First-principles data

crystal  space group  system  functional  remark  result  experiment
Ti2TaNbO8  Immm  -  SevenNet-0 (machine-learned potential)  -  compression modulus 207 GPa  -
SrCa2S3  Immm  -  r2SCAN+SOC  -  spin-orbit split-off energy 0.096 eV; valence-band spin splitting 0.00 meV; valence-band spin-splitting coefficient α 0.00 eV Å; energy separation of the spin-split conduction bands 0.00 meV; k-linear conduction-band spin-splitting coefficient 0.00 eV Å  -
La2CSe  R-3m  -  r2SCAN  -  d_NN(La–C) 2.75 angstrom; d_NN(La–Se) 3.11 angstrom  -
Rb2Zn(CO3)2  C2/m  -  r2SCAN  -  density of states effective mass for electrons 1.1 m_0; conduction band effective density of states N_c at 300 K 2.9e+19 cm^-3; energy offset of the second conduction band from the first 1.48 eV; effective mass of a hole (m*_h) 2.2 m_0; hole DOS mass m_dh 6.3 m_0; effective density of states at the valence band edge at 300 K 4e+20 cm^-3  -
Ti3GeO8  C222  -  r2SCAN  -  vibrational Helmholtz free energy at 50 K 75 meV/atom; vibrational Helmholtz free energy at 100 K 74 meV/atom; vibrational Helmholtz free energy at 200 K 68 meV/atom; vibrational Helmholtz free energy at 298 K 55 meV/atom; vibrational Helmholtz free energy at 600 K -19 meV/atom; vibrational Helmholtz free energy at 1000 K -171 meV/atom  -
AgCd2GaTe4  I-42m  temperature: 300, bands: hse06, carriers: electrons, doping: 19  AMSET without the carriers' screening of phonons (r2SCAN's bands fitted to HSE06's, with spin-orbit coupling)  -  μ_e (AMSET, 300 K) 767 cm² V⁻¹ s⁻¹; AMSET-calculated n-type mobility at 300 K along the axis with the second-highest mobility 747 cm² V⁻¹ s⁻¹; relative contribution of polar optical phonons to electron scattering in the pure crystal at 300 K 96 %; electron POP scattering rate at 300 K (undoped crystal) 20.7 per ps; AMSET carrier mobility at an n-type doping level of 10¹⁹ cm⁻³ and T = 300 K 361 cm² V⁻¹ s⁻¹; electron conductivity σ_n at 300 K (10¹⁹ electrons/cm³, AMSET) 578 S/cm  -
GaBiO4  Cmmm  strained +4.5% in shear between [100] and [001]  r2SCAN  -  mean nearest-neighbour (NN) spacing 1.986 angstrom; shortest Ga–neighbor distance in the first coordination shell 1.969 angstrom; d_max from Ga to its first coordination shell 2.057 angstrom  -
LaEuRu4Si4  P4/mmm  -  r2SCAN  -  real permittivity ε′ at 633 nm 6.0; imaginary dielectric function ε_2(633 nm) 16  -
C10H6N8  P2_1/c  -  r2SCAN+rVV10 shifted to the HSE06 gap  -  refractive index at 589 nm at 18° to the c axis 1.63; index of refraction along b at a wavelength of 589 nm 1.92; RI at 589 nm (vibration direction 20° from a) 2.29  -
L21 Co2TiAl  -  -  PBE  -  total magnetic moment per atom 0.25 μB/atom  saturation moment per atom 0.185 μB (L2_1 Heusler)
CdHg4SSe4  Imm2  (010) surface, 8.6 Å film  r2SCAN  -  CBM depth below vacuum 4.70 eV  -
Ca4AlSn3  I4/mcm  -  r2SCAN  -  compression modulus 42 GPa  -
Ti4ZnInO2  P-6m2  -  r2SCAN  -  mean net atomic charge of Ti from Bader analysis 1.23 e; mean net atomic charge of Zn from Bader analysis -1.00 e; mean net atomic charge of In from Bader analysis -0.84 e; mean net atomic charge of O from Bader analysis -1.54 e  -
Ag2CuGaF6  C2/m  -  PBEsol  doubtful: two programs disagree under PBEsol  m_e* 0.89 m_0  -
LaPdAl2  Cmcm  -  r2SCAN  -  Bader volume averaged over La sites 23.5 Å3; Bader volume averaged over Pd sites 31.2 Å3; Bader volume averaged over Al sites 16.5 Å3  -
Cu2CdSnTe2Se2  Fmm2  -  r2SCAN  -  Λ_50 at 300 K (phonon BTE, r2SCAN) 126.0 nm; 4-phonon to total scattering rate ratio for heat-carrying modes (phonon BTE, r2SCAN, 300 K) 17.0 %  -
Ra3CaTa2O9  P-3m1  -  HSE06  -  calculated direct band gap 5.01 eV; calculated band-gap energy (incl. SOC) 4.84 eV; calculated min. direct gap (incl. SOC) 4.84 eV  -
Nb2V3Al  P6_3/mmc  (10-10) surface, 4.2-Å-thick slab  PBEsol  -  work function 3.67 eV  -
Ga2AsSb  Cm  -1.5% uniaxial strain parallel to [100]  HSE06  -  calculated E_gap 0.89 eV  unstrained GaAs0.5Sb0.5 (alloy, F-43m): band gap 0.81 eV
Pd(SO4)2  C2/m  temperature: 600 K  r2SCAN+rVV10  -  ω at 90% κ_ph accumulation 354 cm^-1  -
V4O7F5  P1  -  r2SCAN+U  -  [111]-direction electron mass 1.7 m_0; electron effective mass m* along a direction tilted 19° from the reciprocal axis b* 7.8 m_0; electron effective mass along an axis tilted 25 degrees from [10−1] 16 m_0  -
Sc2Se3  C2/m  (131) surface, top layer Sc2Se3, then Sc2Se3, from the bulk band edges  r2SCAN  -  CBM depth below vacuum 4.50 eV  -
tetragonal CuMnAs(100) grown on chalcopyrite-type CuPN2(110)  -  -  r2SCAN+rVV10  this method failed a lab check: work of separation  work of separation 1.90 J/m²  -
Cs2Li2UTe4  C2/m  -  r2SCAN+rVV10  -  Bader volume averaged over Cs sites 40.0 Å3; Bader volume averaged over Li sites 4.0 Å3; Bader volume averaged over U sites 23.2 Å3; Bader volume averaged over Te sites 51.5 Å3  -